Calculated properties

When LiTlBaMg(PO₄)₂(SO₄) [P3̄] is calculated with G0W0 from r²SCAN, the calculated E_g (G0W0) is 4.81 eV.